Crystal  Space group  System  Method  Remark  Result
PbBiPuO6  P-31c  -  DFT-r2SCAN  -  electron mass (in the ab plane) 15 m_e; electron mass (along c) 31 m_e
Cl as an interstitial at the interface of Al0.25Ga0.75N on GaN(0001)  -  2.85×10¹⁴ per cm²  DFT-HSE06  a nearly equal site gives another shift  energy relative to the main interface site (as an interstitial, in the interior of GaN) 0.08 eV; energy relative to the main interface site (as an interstitial, in the interface) -0.01 eV; energy relative to the main interface site (as an interstitial, in the interior of Al0.25Ga0.75N) 0.07 eV